yttrium chromate(V) [#98] | r2SCAN+U | elastic constant (C11): 229 GPa | elastic constant (C12): 63.1 GPa | elastic constant (C13): 90.3 GPa | elastic constant (C33): 319 GPa | elastic constant (C44): 51.1 GPa | elastic constant (C66): 16.6 GPa
lithium nitridoferrate(II) [#2] | r²SCAN | elastic constant (C24): -3.0 GPa | elastic constant (C25): -1.3 GPa | elastic constant (C26): -12.2 GPa | elastic constant (C34): -1.0 GPa | elastic constant (C35): 17.8 GPa | elastic constant (C36): -2.7 GPa
Sr₁₁Ge₄N₆ [#125] | r²SCAN | elastic constant (C11): 90.1 GPa | elastic constant (C12): 30.3 GPa | elastic constant (C13): 27.3 GPa | elastic constant (C33): 74.7 GPa | elastic constant (C44): 33.6 GPa | elastic constant (C66): 42.4 GPa
AuAs₂Te [#10] | r²SCAN | elastic constant (C11): 110 GPa | elastic constant (C12): 75.6 GPa | elastic constant (C13): 46.6 GPa | elastic constant (C22): 133 GPa | elastic constant (C23): 47.8 GPa | elastic constant (C33): 88.6 GPa